DFT results

Task: estimate the PBEsol+DMFT result for a (001) film of IrNiO4 (about 10 Å thick (on the ordered crystal's own axes), with N for the outermost O).
Answer: electronic heat capacity coefficient 16.008 mJ/(mol K²)

Task: estimate the DFT (r2SCAN) result for Ir6WZr in P-6m2, #187.
Answer: energy above the convex hull 0.0 meV atom⁻¹, crystal binding energy relative to isolated atoms 7.64 eV per atom, Fermi-level density of states 0.39 per eV per atom, γ_bare 7.36 mJ/(mol K²), mass density 19.84 g cm⁻³ and energy of formation including the spin-orbit interaction -0.577 eV per atom

Q: What does PET-OMat, harmonic, on a structure that the potential relaxed and DFT didn't give for In2SnTi in Pbam, #55?
A: The upper edge divided by lower edge of the lowest-frequency gap in the phonon spectrum computed with a machine-learning force field (1 without a gap) is 1, the zero-point energy from a machine-learned potential is 22.1 meV atom⁻¹ and the vibrational contribution to the entropy at T = 298 K (ML potential) is 166.8 J/(mol K).

Q: What does DFT (r2SCAN) give for Fe2ZnC in R3m?
A: The energy above the convex hull is 179 meV atom⁻¹, the crystal binding energy relative to isolated atoms is 4.44 eV per atom, the Fermi-level density of states is 0.31 per eV per atom, the γ_bare is 2.96 mJ/(mol K²) and the mass density is 7.49 g cm⁻³.

Task: estimate the DFT (r2SCAN) result for Al3IrTa2 in P63/mmc, #194.
Answer: energy above the convex hull 0.0 meV atom⁻¹, crystal binding energy relative to isolated atoms 6.29 eV per atom, Fermi-level density of states 0.51 per eV per atom, γ_bare 7.20 mJ/(mol K²), mass density 11.53 g cm⁻³ and energy of formation including the spin-orbit interaction -0.655 eV per atom

Task: estimate the PET-OMAD-S (machine-learned potential) result for MgLaAuP2 in P3m1.
Answer: entropy at 298.15 K 173.85 J/(mol K)

Q: What does r²SCAN+rVV10, harmonic give for InSbSe in Pnma, #62?
A: The ω_upper/ω_lower of the lowest phonon gap (r2SCAN, 1 if none) is 1.23, the r2SCAN zero-point vibrational energy is 22.5 meV atom⁻¹ and the DFT (r2SCAN) vibrational entropy at T = 298 K is 128.4 J/(mol K).

Q: What does DFT (r2SCAN) give for IrRuS4 in P21/c, #14?
A: The energy above the convex hull is 71 meV atom⁻¹, the crystal binding energy relative to isolated atoms is 4.75 eV per atom, the Fermi-level density of states is 0.41 per eV per atom, the γ_bare is 5.76 mJ/(mol K²), the mass density is 7.69 g cm⁻³ and the energy of formation including the spin-orbit interaction is -0.537 eV per atom.

Task: estimate the DFT (r2SCAN) result for BaCu9Sn4 in I4/mcm.
Answer: energy above the convex hull 0.0 meV atom⁻¹, crystal binding energy relative to isolated atoms 3.73 eV per atom, Fermi-level density of states 0.18 per eV per atom, γ_bare 6.0 mJ/(mol K²), mass density 8.36 g cm⁻³ and energy of formation including the spin-orbit interaction -0.152 eV per atom

Q: What does r²SCAN+rVV10 give for amorphous As10Se60Te30 (remark: a learned potential made the glass)?
A: The lattice vibrational entropy at room temperature is 5.59 k_B per atom and the phonon zero-point energy is 21.7 meV atom⁻¹.

Q: What does DFT (r2SCAN) give for AgBaF6Pd in P1, #1?
A: The vibrational entropy at 50 K is 41.4 J/(mol K), the vibrational entropy at 100 K is 104.4 J/(mol K), the vibrational entropy at 200 K is 209.7 J/(mol K), the vibrational entropy at 298 K is 286.2 J/(mol K), the vibrational entropy at 600 K is 432.9 J/(mol K) and the vibrational entropy at 1000 K is 545.4 J/(mol K).

In experiments on NNaO2 (Imm2), the heat capacity is 66.4 J/(mol K) (300 K).
Task: estimate the DFT (r2SCAN) result for ferroelectric NNaO2.
Answer: CV,m at 50 K 19.2 J/(mol K), CV,m at 100 K 47.2 J/(mol K), CV,m at 200 K 66.8 J/(mol K), CV,m at 298 K 74.0 J/(mol K), CV,m at 600 K 87.2 J/(mol K) and CV,m at 1000 K 94.0 J/(mol K)

Q: What does DFT (r2SCAN) give for CaRu5Zr4 in P4/mmm, #123?
A: The energy above the convex hull is 31 meV atom⁻¹, the crystal binding energy relative to isolated atoms is 6.18 eV per atom, the Fermi-level density of states is 0.33 per eV per atom, the γ_bare is 7.7 mJ/(mol K²) and the mass density is 8.47 g cm⁻³.

Q: What does PBEsol+DMFT give for Co7CuNbTa3 in P3m1, #156 (sheared by +4.5% between the [1-100] and [0001] axes)?
A: The electronic heat capacity coefficient is 63.53 mJ/(mol K²).

Q: What does r²SCAN, harmonic give for CaNiSi3 in I4mm?
A: The ω_upper/ω_lower of the lowest phonon gap (r2SCAN, 1 if none) is 1, the r2SCAN zero-point vibrational energy is 44.8 meV atom⁻¹, the DFT (r2SCAN) vibrational entropy at T = 298 K is 122.5 J/(mol K) and the r2SCAN harmonic volumetric specific heat at 298 K is 2.303 MJ/(m³·K).

Task: estimate the DFT (r2SCAN) result for Sc4Cr2Ga3C3 in C2/c.
Answer: energy above the convex hull 44 meV atom⁻¹, crystal binding energy relative to isolated atoms 5.06 eV per atom, Fermi-level density of states 0.31 per eV per atom, γ_bare 8.8 mJ/(mol K²) and mass density 5.07 g cm⁻³